Simulation summary

We ran SevenNet-l3i5 (machine-learned potential) on HfMoSi2C4 (space group P3m1) (+2% biaxial strain in the (0001) plane) and found that its min. optical phonon freq. at Γ (imag. as negative) is 59.59 1/cm.
We ran EV93 on Cs<sub>2</sub>Ag<sub>2</sub>HfSe<sub>2</sub>S<sub>2</sub> (space group C2) and found that its theoretical bandgap energy is 2.47 eV.
When BaPtSn2 (space group R-3m) is calculated with DFT-r2SCAN, the main component V<sub>zz</sub> of the EFG tensor at Ba is 2.33 ×10²¹ V/m², the EFG asymmetry (Ba) is 0.00, the absolute value of eQV_zz/h at the barium nucleus is 13.3 MHz and the highest Ba NQR frequency is 6.66 MHz.
When La4IrSn3 (space group Pmm2) is calculated with DFT-r2SCAN, the cell volume per atom is 30.3 Å³/atom.